According to ab initio molecular dynamics (r2SCAN, at a learned potential's melting point), Tb2Rh3Ga5 [Ibam] has a heat of fusion by ab initio dynamics of 224 kJ/mol, a change of volume on melting of 4.0 %, a volume of the crystal at the calculated melting point, by ab initio dynamics of 18.57 Å³ per atom, a density of the melt at the calculated melting point, by ab initio dynamics of 8.39 g/cm³, a mean diffusion coefficient of the melt's atoms at the calculated melting point, by ab initio dynamics of 0.7 10⁻⁵ cm²/s and a density of states at the Fermi level of the melt at the calculated melting point, by ab initio dynamics of 0.49 per eV and atom.
At the PBEsol+DMFT level, Co3Ni [R-3m, #166] (+1.5% biaxial strain in the (0001) plane) shows an electronic heat capacity coefficient γ of 59.12 mJ/(mol K²).